{"formula": "La2Ni4InAl", "sg": "P-3m1", "xc": "DFT (r2SCAN)", "volume [Å³/atom]": 19.3}